Calculated properties

According to PET-OMat-S+D3(BJ) (machine-learned potential), ordered AgAuSe0.25S0.75 [Cm, No. 8] (remark: doubtful: the cell and its end members may not have kept one structure) has an energy of mixing from AgAuS and AgAuSe in the P21/m structure of 4.122 meV/atom.